DFT-LDA predicts that scheelite calcium tungsten oxide (-0.75% biaxial strain parallel to (001)) has a strain energy of 1.122 meV per atom and a mean in-plane normal stress in the tension-positive convention of -1.681 GPa.
r2SCAN with spin–orbit coupling predicts that RaBe(PO4)F (space group Cc) has a valence-band spin-splitting energy of 53 meV, a linear spin-splitting coefficient for holes of 0.31 eV Å, a spin splitting of the conduction band of 1 meV and a linear spin-splitting coefficient of the conduction band of 0.09 eV Å.
r2SCAN meta-GGA predicts that Ca2OSe (space group P4/nmm) has a V/N of 20.6 Å³ per atom.
OFR2 gives TaSi (space group P213) an average DOS within approximately ±0.2 eV of the Fermi level of 0.313 states/eV per atom.
HSE06 with spin–orbit coupling predicts that electron carriers in ordered CdTe0.2S0.8 (space group I-4m2) has a thermopower S with 1e+18 carriers/cm³ at 900 K of -400 μV K⁻¹, a thermopower S with 1e+19 carriers/cm³ at 900 K of -212 μV K⁻¹ and a thermopower S with 1e+20 carriers/cm³ at 900 K of -75 μV K⁻¹.
r2SCAN meta-GGA predicts that K6Pb2O5 (space group P-1) has a K RMS displacement per axis at 298 K of 0.143 Å, a Pb RMS displacement per axis at 298 K of 0.116 Å and an O RMS displacement per axis at 298 K of 0.131 Å.
PBE0 predicts that AlAsO3 (space group R-3) has a calculated direct gap Eg^dir of 6.90 eV, a density ρ of 3.43 g/cm3 and a decomposition energy ΔEd (compound minus competing phases) of -6 meV per atom.
HSE06 with spin–orbit coupling gives BaZnSi (space group P63/mmc) a σa/τ (undoped, 300 K) of 93 ×10¹⁸ per Ω m s, a σa/τ (undoped, 600 K) of 94 ×10¹⁸ per Ω m s, a σa/τ (undoped, 900 K) of 96 ×10¹⁸ per Ω m s, a c-axis electrical conductivity per relaxation time σ/τ of the undoped material at room temperature of 28 ×10¹⁸ per Ω m s, a c-axis electrical conductivity per relaxation time σ/τ of the undoped material at 600 K of 28 ×10¹⁸ per Ω m s and a c-axis electrical conductivity per relaxation time σ/τ of the undoped material at 900 K of 28 ×10¹⁸ per Ω m s.
GLLB-SC predicts that Zr2N2O (space group I4/mmm) (under biaxial strain of +3% in the (100) plane, other dimensions fixed) has a calculated E_gap of 3.48 eV.
r2SCAN meta-GGA gives Mg5Ni6In (space group Cmmm) an electronic density of states at the Fermi level N(EF) of 0.34 per eV per atom.
r2SCAN meta-GGA gives SrRh4Sn2 (space group P42/mnm) a ratio of absorption cross-section to particle volume for a small sphere suspended in water at wavelengths of 400 to 700 nm of 14 μm²/μm³ and a ratio of absorption cross-section to particle volume for a small sphere suspended in water at wavelengths of 700 to 1350 nm of 4.0 μm²/μm³.
r2SCAN meta-GGA predicts that MgPb5ZnTe7 (space group R3m) (same cell size and shape as MgCd5ZnTe7) has a mean nearest-neighbour distance of 2.837 Å and a mean distance d_avg of the 4 nearest atoms from the Pb site of 2.957 Å.
r2SCAN+U gives MnTe6O13 (space group R-3) a CBM effective mass of 3.90 m_e.
r2SCAN meta-GGA gives CuPt-ordered Ga0.5Al0.5As (remark: signs depend on the cell's orientation) an optical-phonon contribution to the Pockels tensor element r22 of -0.70 pm/V, an optical-phonon contribution to the Pockels tensor element r33 of 0.89 pm/V, an optical-phonon contribution to the Pockels tensor element r13 of -0.33 pm/V and an optical-phonon contribution to the Pockels tensor element r51 of -0.44 pm/V.
r2SCAN+rVV10 predicts that WMo2Te4S2 (space group P3m1) has a plasma frequency ωp of 0.38 eV, a Fermi-surface rms average of vF of 1.65 ×10⁵ m/s, a ρλ of 633 ×10⁻¹⁶ Ω m², a plasma frequency along the direction where it is lowest of 0.01 eV, a maximum Drude plasma frequency of 0.47 eV and a ρλ along the most favorable axis of 422 ×10⁻¹⁶ Ω m².
HSE06 hybrid DFT gives ordered Sc0.25Ga0.25Al0.5N (space group Pmm2) (under biaxial strain of +4.5% in the (001) plane, other dimensions fixed) a calculated smallest valence-to-conduction band gap at the same k-point of 3.792 eV.
r2SCAN+rVV10 predicts that rhombohedral Bi(0001) on a kagome CoSn(0001) substrate has an ideal work of separation of 1.74 J/m2, a minimum distance across the interface d_min of 2.53 Å and a ΔΦ (Bi relative to CoSn) of -0.617 eV.
HSE06 hybrid DFT predicts that Sr5Bi3O (space group I4/mcm) has a calculated E_gap of 0.13 eV.
r2SCAN with HSE06 band edges gives a Mg substitutional on Ga in ordered In1.5Ga0.5O3 (space group Ia-3) (in the growth regime where the defect forms most readily) (remark: further charges may be stable) a defect formation energy E^f for a mid-gap Fermi level of 1.30 eV.
GGA-PBEsol predicts that SrPtGe3 (space group I4mm) ([001] axis strained by +3.6%, remaining dimensions unchanged) has a lowest optical phonon frequency at Γ (imaginary shown as negative) of 86.16 cm⁻¹.
GGA-PBEsol predicts that Na2MnSnSe4 (space group I-4) (+1.2% uniaxial strain along [001]) has a unit-cell parameter a of 6.806 Å, a c lattice constant of 9.759 Å, a density ρ of 3.934 g/cm3, a mean nearest-neighbour distance of 2.588 Å, a shortest Se nearest-neighbour distance of 2.465 Å and a longest Se–neighbour distance in the first coordination sphere of 2.980 Å.
GGA-PBEsol predicts that Cu2ZnSiS2Se2 (space group C2) has a V/N of 19.1 Å³ per atom.
r2SCAN shifted to the HSE06 gap gives hemimorphite (Zn4Si2O7(OH)2·H2O) a refractive index n (λ → ∞) of 1.59, a high-frequency relative permittivity of 2.53, an index of refraction n for 589 nm light of 1.60, an optical anisotropy Δn in the long-wavelength limit of 0.024, a refractive-index anisotropy at 589 nm of 0.024 and an Abbe number of 59. In experiments on it, the refractive index is 1.62 (hemimorphite, at 589 nm, single value) and the size of the birefringence is 0.022 (hemimorphite, at 589 nm).
r2SCAN+U predicts that BaEu2NiO5 (space group Immm) has a dNN(Ni–O) of 1.90 Å, a dNN(Eu–O) of 2.33 Å and a dNN(Ba–O) of 2.93 Å.
a dielectric-dependent hybrid with spin–orbit coupling predicts that β-Al0.25Ga1.75O3/β-Al1.5In0.5O3 on β-Ga2O3(010) (remark: this method failed a lab check: barrier for holes) has a VBO (β-Al0.25Ga1.75O3 relative to β-Al1.5In0.5O3) of 0.259 eV.
r2SCAN meta-GGA gives RbNpWO6 (space group Imma) a hole mass parallel to the c-axis of 1.3 m_e, a hole effective mass along the b axis of 2.5 m_e and an effective hole mass parallel to a of 3.9 m_e.
r2SCAN with spin–orbit coupling gives CsAgTiF6 (space group P312) a valence-band spin-splitting energy of 3 meV and a spin splitting of the conduction band of 0.00 meV.
r2SCAN+D3(BJ) predicts that IAtCl2 (space group P-1) (pressurized to 1.5 GPa) has a V/N of 32.0 Å³ per atom.
GGA-PBEsol predicts that L12 TiAl3 (space group Pm-3m) has a V/N of 15.4 Å³ per atom.
r2SCAN meta-GGA gives amorphous Si62Ta20Mg18 oxynitride with 36% N (remark: a learned potential made the glass) a formation energy per atom (ΔEf) of -2.161 eV atom⁻¹.
r2SCAN+rVV10 gives LaIn2AlS6 (space group C2/c) an Al 3p orbital occupancy per atom of 1.6, a S 3p orbital occupancy per atom of 4.7 and a normalized first moment of the occupied S 3p projected density of states about the VBM of -2.07 eV.
r2SCAN+rVV10 with HSE06 band edges gives Ag vacancy in AgCdInSe3 (space group Cm) (in the growth that favours it most) (remark: further charges may be stable) a defect formation energy E^f for a mid-gap Fermi level of 0.46 eV.